beta-NiZn [Pm-3m] by PBEsol+DMFT => electronic heat capacity coefficient γ 3.410 mJ/(mol K²)
manganese niobium fluoride MnNbF6 [P-1] by r2SCAN+U => isochoric heat capacity (50 K) 44.8 J/(mol K), isochoric heat capacity (100 K) 96.0 J/(mol K), isochoric heat capacity (200 K) 148.8 J/(mol K), isochoric heat capacity (298 K) 171.2 J/(mol K), isochoric heat capacity (600 K) 191.2 J/(mol K), isochoric heat capacity (1000 K) 196.8 J/(mol K)
La2Pd3SnGe4 [P-4m2] by r2SCAN => energy above hull 50 meV/atom, cohesive energy 4.66 eV/atom, states at Fermi level 0.29 per eV per atom, unenhanced Sommerfeld coefficient 6.8 mJ/(mol K²), density 8.15 g/cm³, formation energy with spin-orbit coupling -0.764 eV/atom
intermetallic Mg2Al7 [P-31m] by r2SCAN => energy above hull 38 meV/atom, cohesive energy 3.14 eV/atom, states at Fermi level 0.38 per eV per atom, unenhanced Sommerfeld coefficient 8.10 mJ/(mol K²), density 2.54 g/cm³
Sc4AuAl12 [Im-3m] by r2SCAN => energy above hull 64 meV/atom, cohesive energy 4.13 eV/atom, states at Fermi level 0.34 per eV per atom, unenhanced Sommerfeld coefficient 13.6 mJ/(mol K²), density 3.90 g/cm³, formation energy with spin-orbit coupling -0.453 eV/atom
potassium titanium telluride K5Ti6Te12 [Pm] by PBEsol+DMFT at 600 K with a fixed double counting => magnetic ions' share of the states at the poorer edge of the gap by DMFT, taken as 0 if there is no gap or a wide band sets it 0.00 %, electronic heat capacity coefficient by DMFT 117 mJ/(mol K²)
barium calcium sulfide Ba2CaS3 [P-3m1] by PBEsol => lowest optical phonon at the zone centre (negative if imaginary) 68.82 cm⁻¹, mean linear thermal expansion coefficient at 300 K 13.29 10⁻⁶/K, thermal expansion coefficient across the c axis at 300 K 13.54 10⁻⁶/K, thermal expansion coefficient along the c axis at 300 K 12.79 10⁻⁶/K, mean Grüneisen parameter at 300 K 1.442, heat capacity at constant pressure at 300 K 145.14 J/(mol K)
amorphous Si–Sb–Te (15 at.% Si, 9 at.% Sb and 76 at.% Te) by r2SCAN+rVV10 (remark: a learned potential made the glass) => vibrational entropy at 300 K 5.65 k_B per atom, zero-point energy 22.9 meV/atom
titanium tantalum germanide Ti3Ta3Ge4 [Amm2] by r2SCAN => energy above hull 0.0 meV/atom, cohesive energy 5.94 eV/atom, states at Fermi level 0.33 per eV per atom, unenhanced Sommerfeld coefficient 7.7 mJ/(mol K²), density 10.06 g/cm³, formation energy with spin-orbit coupling -0.597 eV/atom
lanthanum yttrium molybdenum nitride LaYMo2N6 [C2/c] by PET-MAD, harmonic, on a structure that the potential relaxed and DFT didn't => ratio of the lowest phonon gap's upper edge to its lower (1 if there is no gap) by a learned potential 1.11, zero-point energy by a learned potential 67.9 meV per atom, vibrational entropy at 298 K by a learned potential 212 J/(mol K)
SnIn2PtIr2Y3 [Amm2] by r2SCAN => energy above hull 20 meV/atom, cohesive energy 5.41 eV/atom, states at Fermi level 0.72 per eV per atom, unenhanced Sommerfeld coefficient 15.30 mJ/(mol K²), density 10.34 g/cm³, formation energy with spin-orbit coupling -0.916 eV/atom
SrGe2P2 [P42mc] by r2SCAN => isochoric heat capacity (50 K) 37.0 J/(mol K), isochoric heat capacity (100 K) 72.0 J/(mol K), isochoric heat capacity (200 K) 103.5 J/(mol K), isochoric heat capacity (298 K) 114.0 J/(mol K), isochoric heat capacity (600 K) 122.0 J/(mol K), isochoric heat capacity (1000 K) 123.5 J/(mol K)
amorphous Sb–Te–Se (16 at.% Sb, 69 at.% Te and 15 at.% Se) by r2SCAN+rVV10 (remark: a learned potential made the glass) => vibrational entropy at 300 K 6.07 k_B per atom, zero-point energy 17.1 meV/atom
kappa-Mo4Hf9B by r2SCAN => energy above hull 0.0 meV/atom, cohesive energy 6.33 eV/atom, states at Fermi level 0.57 per eV per atom, unenhanced Sommerfeld coefficient 18.9 mJ/(mol K²), density 12.41 g/cm³, formation energy with spin-orbit coupling -0.196 eV/atom
lead zirconate titanate 50/50 (Pb2ZrTiO6) [P4mm] by r2SCAN => isochoric heat capacity (50 K) 55 J/(mol K), isochoric heat capacity (100 K) 107 J/(mol K), isochoric heat capacity (200 K) 173 J/(mol K), isochoric heat capacity (298 K) 204 J/(mol K), isochoric heat capacity (600 K) 235 J/(mol K), isochoric heat capacity (1000 K) 244 J/(mol K)
cobalt germanide Co3Ge2 [R-3m] by r2SCAN => energy above hull 59 meV/atom, cohesive energy 4.41 eV/atom, states at Fermi level 0.38 per eV per atom, unenhanced Sommerfeld coefficient 4.50 mJ/(mol K²), density 8.24 g/cm³
Ba6MgZn [I4/mmm] by r2SCAN => energy above hull 23 meV/atom, cohesive energy 1.98 eV/atom, states at Fermi level 0.87 per eV per atom, unenhanced Sommerfeld coefficient 16.32 mJ/(mol K²), density 3.65 g/cm³
Sr2Ir5B4 [Fmmm] by r2SCAN => energy above hull 13 meV/atom, cohesive energy 6.46 eV/atom, states at Fermi level 0.37 per eV per atom, unenhanced Sommerfeld coefficient 9.7 mJ/(mol K²), density 12.34 g/cm³, formation energy with spin-orbit coupling -0.630 eV/atom
ZrHfCO [P4/mmm] by PET-OMAD-S (machine-learned potential) => entropy at 298.15 K 91.56 J/(mol K)
In3Te [R-3m] by r2SCAN+rVV10 => energy above hull 48 meV/atom, cohesive energy 2.78 eV/atom, states at Fermi level 0.38 per eV per atom, unenhanced Sommerfeld coefficient 3.56 mJ/(mol K²), density 6.81 g/cm³, formation energy with spin-orbit coupling -0.169 eV/atom
ordered W0.5Mo0.5O2 [Cmmm] by r2SCAN+U => vibrational entropy (50 K) 2.7 J/(mol K), vibrational entropy (100 K) 11.1 J/(mol K), vibrational entropy (200 K) 32.7 J/(mol K), vibrational entropy (298 K) 52.5 J/(mol K), vibrational entropy (600 K) 96.6 J/(mol K), vibrational entropy (1000 K) 132.6 J/(mol K)
barium zinc gallium germanide Ba2Zn3Ga4Ge [P-4m2] by r2SCAN => energy above hull 63 meV/atom, cohesive energy 2.77 eV/atom, states at Fermi level 0.34 per eV per atom, unenhanced Sommerfeld coefficient 8.0 mJ/(mol K²), density 6.21 g/cm³
NbAl [P4/mmm] by PBEsol+DMFT => electronic heat capacity coefficient γ 3.184 mJ/(mol K²)
BaLa2MnN4 [Cmcm] by r2SCAN => energy above hull 52 meV/atom, cohesive energy 5.16 eV/atom, states at Fermi level 0.12 per eV per atom, unenhanced Sommerfeld coefficient 2.24 mJ/(mol K²), density 6.16 g/cm³
scandium silver selenide Sc2AgSe [Cmcm] by r2SCAN => energy above hull 37 meV/atom, cohesive energy 4.38 eV/atom, states at Fermi level 0.52 per eV per atom, unenhanced Sommerfeld coefficient 4.92 mJ/(mol K²), density 5.56 g/cm³
intermetallic FeCo7 [Pmmm] by r2SCAN => energy above hull 52 meV/atom, cohesive energy 4.72 eV/atom, states at Fermi level 0.57 per eV per atom, unenhanced Sommerfeld coefficient 10.72 mJ/(mol K²), density 8.88 g/cm³
FeYBN [P4/nmm] by r2SCAN => energy above hull 41 meV/atom, cohesive energy 6.03 eV/atom, states at Fermi level 0.40 per eV per atom, unenhanced Sommerfeld coefficient 3.80 mJ/(mol K²), density 6.09 g/cm³
strontium palladium platinum germanide SrPdPtGe2 [P4/nmm] by r2SCAN => energy above hull 0.0 meV/atom, cohesive energy 4.68 eV/atom, states at Fermi level 0.44 per eV per atom, unenhanced Sommerfeld coefficient 5.20 mJ/(mol K²), density 9.01 g/cm³, formation energy with spin-orbit coupling -0.800 eV/atom
C4H6NiO6 [P21/c] by r2SCAN+U+rVV10 => vibrational entropy (50 K) 14 J/(mol K), vibrational entropy (100 K) 49 J/(mol K), vibrational entropy (200 K) 126 J/(mol K), vibrational entropy (298 K) 190 J/(mol K), vibrational entropy (600 K) 352 J/(mol K), vibrational entropy (1000 K) 512 J/(mol K)
intermetallic V2Sn [I4/mmm] by PBEsol+DMFT at 600 K with a fixed double counting => magnetic ions' share of the states at the poorer edge of the gap by DMFT, taken as 0 if there is no gap or a wide band sets it 0.00 %, electronic heat capacity coefficient by DMFT 6.9 mJ/(mol K²)
La3SiN4F [Pnma] by r2SCAN => vibrational entropy (50 K) 17.1 J/(mol K), vibrational entropy (100 K) 62.1 J/(mol K), vibrational entropy (200 K) 145.8 J/(mol K), vibrational entropy (298 K) 211.5 J/(mol K), vibrational entropy (600 K) 347.4 J/(mol K), vibrational entropy (1000 K) 457.2 J/(mol K)
intermetallic Sr6Pd3Ag [P21/m] by r2SCAN => energy above hull 56 meV/atom, cohesive energy 3.00 eV/atom, states at Fermi level 0.47 per eV per atom, unenhanced Sommerfeld coefficient 11.0 mJ/(mol K²), density 4.57 g/cm³